First-principles data

Compound  Symmetry  Functional  Result
rock salt scandium phosphide  -  PW91  cell volume (Z = 4) 149.8 Å³
Mo4W3Ta  Pmmm  r²SCAN  cell volume (Z = 1) 127.8 Å³
CaLa2HfO6  R-3  vdW-DF-cx  cell volume (hexagonal axes, Z = 3) 435.7 Å³; volume per atom 14.52 Å³
Al2PAs  P21/m  PET-OMAD-S (machine-learned potential)  cell volume 178.9 Å³; number of atoms in the cell 8
OsCoNiSi6  P3m1  PBEsol  cell volume (9 atoms) 122.0 Å³
Cd4Se3S  P-43m  PBEsol  cell volume 218.7 Å³; number of formula units Z 1; volume per atom 27.34 Å³
TaGeSi  Cmmm  HISS+SOC  cell volume 180.6 Å³; number of formula units Z 4
wurtzite indium antimonide  -  PBE  cell volume (Z = 2) 144.4 Å³